DFT results

r²SCAN gives rhombohedral AlIrSi6 [R-3m] a density of 4.35 g/cm³, a cohesive energy of 5.03 eV/atom and a states at Fermi level of 0.13 per eV per atom.
r²SCAN gives orthorhombic Ge3NiTm [Cmmm] a density of 8.48 g/cm³.
r²SCAN gives orthorhombic AsLaNRu2 [Cmcm] a density of 8.83 g/cm³, an energy above competing phases of 27 meV/atom, a cohesive energy of 5.59 eV/atom and a states at Fermi level of 0.48 per eV per atom.
r²SCAN+rVV10 predicts that a-Ti0.13Te0.87O2 (remark: a learned potential made the glass) has a density of 5.42 g/cm³.
r²SCAN+rVV10 predicts that amorphous Ti68Zr32 oxide (remark: a learned potential made the glass) has a density of 4.42 g/cm³.
r²SCAN+rVV10 predicts that orthorhombic Bi2CuS4 [Pnma] has a density of 5.80 g/cm³.
r²SCAN+rVV10 predicts that triclinic AsS4Sc [P-1] has a density of 3.02 g/cm³, an energy above competing phases of 99 meV/atom and a cohesive energy of 4.16 eV/atom.
r²SCAN+rVV10 predicts that monoclinic Sb4SeTe5 [P2/m] has a density of 6.25 g/cm³, an energy above competing phases of 1 meV/atom and a cohesive energy of 2.80 eV/atom.
r²SCANh gives orthorhombic In18O19 [Imm2] a density of 5.96 g/cm³ and an energy above competing phases of 42 meV/atom.
r²SCAN gives tetragonal Ni4Pt5 [I4/mmm] a density of 16.6 g/cm³.
r²SCAN predicts that tetragonal CuGeLaN [P4/nmm] has a density of 7.25 g/cm³, an energy above competing phases of -34 meV/atom, a cohesive energy of 4.98 eV/atom and a states at Fermi level of 0.21 per eV per atom.
LDA gives orthorhombic B2Ni [Pmmn] a density of 5.86 g/cm³, an energy above competing phases of 187 meV/atom and a states at Fermi level of 0.33 per eV per atom.
r²SCAN+rVV10 predicts that a-Zn0.57Mg0.17Ga0.16In0.1O1.13 (remark: a learned potential made the glass) has a density of 5.254 g/cm³, a Young's modulus of 103.469 GPa, a mean coordination of the cations of 4.423, a mean bond length of 1.997 Å and a formation energy of -1.864 eV/atom.
r²SCAN predicts that tetragonal Cu2GeScSiZr [I4mm] has a density of 6.30 g/cm³, an energy above competing phases of 84 meV/atom, a cohesive energy of 4.97 eV/atom and a states at Fermi level of 0.59 per eV per atom.
r²SCAN predicts that tetragonal Al4AsBP4 [I-4] has a density of 2.800 g/cm³, a mean distance to the nearest neighbour of 2.204 Å, a lattice constant a of 8.399 Å, a lattice constant c of 5.339 Å and a mean distance from the B site to its 4 nearest neighbours of 2.027 Å.
r²SCAN gives tetragonal Ba7N2Sb3 [I4/mmm] a density of 5.292 g/cm³, a mean distance to the nearest neighbour of 2.996 Å, a lattice constant a of 5.377 Å, a lattice constant c of 29.41 Å and a mean distance from the Sb site to its first shell of neighbours of 3.781 Å.
r²SCAN gives trigonal Al2CoRu2Ti [P3m1] a density of 7.67 g/cm³, an energy above competing phases of 10 meV/atom, a cohesive energy of 5.60 eV/atom and a states at Fermi level of 0.42 per eV per atom.
r²SCAN+rVV10 predicts that a-SiCaOxNy (Si:Ca = 66:34, O:N = 48:52) (remark: a learned potential made the glass) has a density of 2.872 g/cm³, a Young's modulus of 115.902 GPa, a mean coordination of the cations of 4.692, a mean bond length of 2.028 Å and a formation energy of -2.134 eV/atom.
rev-vdW-DF2 predicts that tetragonal As4CdGeIn2 [I-4] has a density of 5.42 g/cm³ and an energy above competing phases of 17 meV/atom.
r²SCAN+rVV10 predicts that BiMoSbSe5 [P21/c] has a density of 6.58 g/cm³, an energy above competing phases of 47 meV/atom and a cohesive energy of 3.57 eV/atom.
r²SCAN+rVV10 predicts that PaSb [R-3m] has a density of 9.88 g/cm³, an energy above competing phases of 42 meV/atom, a cohesive energy of 5.40 eV/atom and a states at Fermi level of 0.26 per eV per atom.
r²SCAN+rVV10 gives Mg4Te3Se [P-4m2] a density of 3.69 g/cm³, an energy above competing phases of 18 meV/atom and a cohesive energy of 3.30 eV/atom.
r²SCAN predicts that monoclinic Fe5Si [C2/m] has a density of 7.37 g/cm³.
r²SCAN predicts that trigonal N9Zr8 [P-31m] has a density of 6.64 g/cm³, an energy above competing phases of 10 meV/atom, a cohesive energy of 7.09 eV/atom and a states at Fermi level of 0.24 per eV per atom.
r²SCAN predicts that orthorhombic CoCu5Sc6 [Immm] has a density of 5.34 g/cm³.
r²SCAN+rVV10 gives a-SiBOxNy (Si:B = 78:22, O:N = 30:70) (remark: a learned potential made the glass) a density of 2.76 g/cm³.
r²SCAN+D3(BJ) predicts that monoclinic AlIn3S6 [Cm] has a density of 4.178 g/cm³, a mean distance to the nearest neighbour of 2.429 Å, a lattice constant a of 6.578 Å, a lattice constant b of 3.760 Å, a lattice constant c of 18.24 Å and a β of the conventional cell of 96.68 °.
r²SCAN+rVV10 predicts that trigonal AlGeTe3 [P-31m] has a density of 5.37 g/cm³, an energy above competing phases of -2 meV/atom and a cohesive energy of 3.36 eV/atom.
r²SCAN gives orthorhombic In5SnSr6 [Cmmm] a density of 5.06 g/cm³.
r²SCAN predicts that rhombohedral Rh4TiZnZr2 [R-3m] has a density of 9.191 g/cm³, a mean distance to the nearest neighbour of 2.672 Å, a lattice constant a of 4.490 Å, a lattice constant c of 21.96 Å and a mean distance from the Ti site to its 8 nearest neighbours of 2.685 Å.
r²SCAN+rVV10 gives amorphous Zn80Si20 oxide (remark: a learned potential made the glass) a density of 4.846 g/cm³, a Young's modulus of 84.924 GPa, a mean coordination of the cations of 4.170, a mean bond length of 1.916 Å and a formation energy of -1.941 eV/atom.
r²SCAN+rVV10 gives orthorhombic CuPdSr [Imma] a density of 7.48 g/cm³, an energy above competing phases of 32 meV/atom, a cohesive energy of 3.86 eV/atom and a states at Fermi level of 0.25 per eV per atom.